Simulation summary

When LiTlCoF6 (P42nm) is calculated with hybrid DFT (HSE06), the computed smallest direct band-gap energy E<sub>g</sub>,dir is 2.64 eV and the bandgap calculated with spin–orbit coupling (SOC) is 2.65 eV.

When CB electrons in Li<sub>8</sub>N<sub>2</sub>Se (I4<sub>1</sub>md) is calculated with HSE06 + spin-orbit coupling, the (PF/τ)_max (300 K) is 8.5 ×10¹⁰ W/(m K² s), the (PF/τ)_max (600 K) is 24 ×10¹⁰ W/(m K² s) and the (PF/τ)_max (900 K) is 34 ×10¹⁰ W/(m K² s).